Simulation summary

| compound | symmetry | functional | result |
|---|---|---|---|
| Fe2LaGe | P6_3/mmc, #194 | DFT-PBEsol | unit cell volume (Z = 2) 147.1 Å³ |
| PuULiS4 | Imma, #74 | r2SCAN+rVV10 | unit cell volume 727.4 Å³; number of formula units Z 4; volume per atom 25.98 Å³ |